Computed values

GeSiC2 (space group P-4m2), +1.2% biaxial strain in the (001) plane | GGA-PBEsol | min. optical phonon freq. at Γ (imag. as negative): 282.1 cm-1 | average lattice thermal conductivity at room temperature: 204.2 W/(m·K) | in-plane (⊥ c) lattice thermal conductivity at room temperature: 223.2 W/(m·K) | κ_ph ∥ c at room temperature: 166.4 W/(m·K) | average lattice thermal conductivity of the isotopically pure crystal at room temperature: 302.4 W/(m·K)